crystal & space group & case & method & remark & result & lab value \\
\hline
LiPd$_{2}$Ni$_{9}$ & P$\bar{3}$m1, No. 164 & - & PBEsol & - & lowest zone-center optical phonon frequency (negative if imaginary) 105.9 1/cm & - \\
Zr6Rh5Pt & Immm & - & r²SCAN & - & λ$_{dip}$ (reflectance) 490 nm; reflectivity at the dip 36 % & - \\
Al$_{32}$AsN$_{31}$ & P$\bar{4}$3m, No. 215 & - & r²SCAN & - & mass density 3.32 g cm⁻³; signed distance to the hull of all other phases (positive above) 79 meV/atom; E$_{coh}$ per atom 5.68 eV/atom & - \\
Ba$_{4}$Ti$_{3}$O$_{10}$ & Fmm2, No. 42 & at a temperature of 300 K & r²SCAN & - & median phonon mean free path for heat conduction 24 nm; median speed of heat-carrying phonons 2.9 km/s; median τ of heat-carrying phonons 8.6 ps & - \\
TaSe4 & P4/mcc & (110) surface, ending in Se over Se and Ta & r²SCAN & - & mean in-plane tensile surface stress -0.2 N/m & - \\
Be$_{5}$ZnAs$_{2}$Se$_{3}$ & Imm2, No. 44 & bands: hse06, direction: fastest, kelvin: 300, field: 100, length: 50 & ensemble Monte Carlo (on r2SCAN's valleys corrected by HSE06) & still rising where the simulation ends & electron peak velocity v$_{peak}$ 1.73 10⁷ cm/s & - \\
SrMg2AuSi & I4mm & - & r²SCAN & - & E$_{f}$ -0.55 eV/atom & - \\
Ti$_{2}$GeO$_{6}$ & Ibam, No. 72 & - & r²SCAN & - & magnitude of the Ge quadrupole coupling constant 2.00 MHz; highest Ge NQR frequency 0.323 MHz & - \\
sodalite-type Ca$_{4}$Al$_{6}$O$_{12}$Te & - & at a temperature of 600 K & r²SCAN & - & phononic part of the thermal conductivity 1.6 W/(m·K); k$_{L}$ (no isotope scattering) 1.7 W/(m·K); phonon thermal conductivity κ$_{ph}$ in grains of size 100 nm 1.5 W/(m·K); lattice thermal diffusivity 0.73 mm²/s; C$_{V}$/V 2.23 MJ/(m³ K); heat-capacity-weighted phonon–phonon linewidth in per cent of frequency 7.1 & - \\
K$_{2}$CuSb & Cmcm, No. 63 & - & r²SCAN & - & mass density 3.37 g cm⁻³; signed distance to the hull of all other phases (positive above) 15 meV/atom; E$_{coh}$ per atom 2.45 eV/atom & - \\
Gd$_{3}$NiAlS$_{7}$ & P6$_{3}$, No. 173 & - & r²SCAN & - & magnitude of the Ni quadrupole coupling constant 4.88 MHz; highest Ni NQR frequency 2.44 MHz; V$_{zz}$ at the Al nucleus -0.167 ×10²¹ V/m²; EFG asymmetry parameter η at the Al site 0.02; magnitude of the Al quadrupole coupling constant 0.593 MHz; highest Al NQR frequency 0.178 MHz & - \\
(1 1 0)-oriented γ′-tetrairon nitride surface & - & - & r²SCAN & - & surface energy 2.13 J/m^2 & - \\
Au$_{7}$Pb & Fm$\bar{3}$m, No. 225 & - & PET-OMat-S (machine-learned potential) & without LO-TO splitting & highest optical phonon frequency at Γ 126 1/cm & - \\
Ta$_{5}$Ga$_{6}$ & Cmmm, No. 65 & external pressure of 5 GPa & r²SCAN & - & average volume per atom 15.7 Å³ per atom & - \\
AuSi & Cmcm, No. 63 & - & r²SCAN & - & elastic stiffness C44 59.5 GPa; elastic stiffness C55 17.4 GPa; elastic stiffness C66 24.8 GPa & - \\
Ca$_{3}$Cd$_{3}$CoO$_{8}$ & R$\bar{3}$m, No. 166 & - & r2SCAN+U shifted to the HSE06 gap & - & RI (long-wavelength limit) 2.08; optical dielectric constant 4.35; n(589 nm) 2.19; birefringence in the long-wavelength limit 0.071; birefringence at a wavelength of 589 nm 0.091; V$_{d}$ 12 & - \\
AuSeBr & Pnma, No. 62 & - & r2SCAN+rVV10 & - & electron effective mass m$_{n}$* (density of states) 1.1 m_0; N$_{c}$ at room temperature 2.9e+19 cm^-3; energy difference between the first and second conduction bands 0.00 eV; hole mass 0.46 m_0; valence-band density-of-states effective mass 0.47 m_0; hole effective density of states (Nv) at room temperature 8e+18 cm^-3 & - \\
RbMnNpBr6 & P-31c & - & HSE06 & - & calculated bandgap energy 3.77 eV & - \\
Hf$_{8}$Si & I4/mmm, No. 139 & - & r²SCAN & - & number of electrons per f.u. not assigned to any atom 0.03 & - \\
PuOs$_{2}$ & Fd$\bar{3}$m, No. 227 & - & r²SCAN & - & V$_{zz}$ at the Pu nucleus 0.00 ×10²¹ V/m² & - \\
LiPaNi$_{4}$ & F$\bar{4}$3m, No. 216 & - & r²SCAN & - & real permittivity ε′ at 633 nm 1.3; imaginary part of the dielectric function at 633 nm 25 & - \\
AgRhTe$_{4}$ & P2/m, No. 10 & - & r²SCAN & - & average volume per atom 27.1 Å³ per atom & - \\
α-zinc phosphide & - & - & BEEF-vdW, with its ensemble's spread & - & E$_{f}$ -0.21 eV/atom & formation enthalpy = -165.3 kJ/mol, or -0.34271 eV/atom (298 K) \\
IrCuAu & P4/nmm, No. 129 & - & r²SCAN & - & ρλ along the worst axis 22.6 ×10⁻¹⁶ Ω m² & - \\
C$_{16}$H$_{14}$BrCuN$_{2}$O & P$\bar{1}$, No. 2 & - & r2SCAN+rVV10 & - & E$_{f}$ -0.09 eV/atom & - \\
cadmoselite (cadmium selenide) & - & antisite Se on the Cd sublattice (SeCd) & r2SCAN+rVV10 with HSE06 band edges & further charges may be stable & (+2/+1) thermodynamic transition level above the valence band edge 0.15 eV; (+2/+1) thermodynamic transition level below the conduction band edge 1.43 eV; (+1/0) thermodynamic transition level above the valence band edge 0.45 eV; (+1/0) thermodynamic transition level below the conduction band edge 1.14 eV; (0/-2) thermodynamic transition level above the valence band edge 1.56 eV; (0/-2) thermodynamic transition level below the conduction band edge 0.02 eV & - \\
SrPbO2 & P21/m & - & rev-vdW-DF2 & - & total magnetic moment per atom 0.00 μ_B/atom & - \\
TaAu$_{5}$ & P$\bar{6}$2m, No. 189 & - & r²SCAN & - & elastic stiffness C11 276 GPa; elastic stiffness C12 157 GPa; elastic stiffness C13 127 GPa; elastic stiffness C33 257 GPa; elastic stiffness C44 30.7 GPa & - \\
Er$_{2}$Cu(SO$_{4}$)$_{2}$(TeO$_{3}$)$_{2}$ & P$\bar{1}$, No. 2 & - & HSE06 & 4f moments left out & maximum absolute local magnetic moment on Cu (atomic-sphere integration) 0.76 μB & - \\
C15 GdPt$_{2}$ & - & - & r²SCAN & - & V$_{zz}$ at the Gd nucleus 0.00 ×10²¹ V/m² & - \\
hexagonal Li$_{3}$P(0001) with a cubic MgAg(110) overlayer & - & - & r2SCAN+rVV10 & this method failed a lab check: work of separation & work of separation 0.63 J/m^2 & - \\
Ti2NbV & F-43m & - & r²SCAN & - & orbital-resolved DOS at E$_{F}$ for Ti 3d (eV⁻¹ per Ti atom) 0.79; orbital-resolved DOS at E$_{F}$ for Nb 4d (eV⁻¹ per Nb atom) 0.57; orbital-resolved DOS at E$_{F}$ for V 3d (eV⁻¹ per V atom) 0.61 & - \\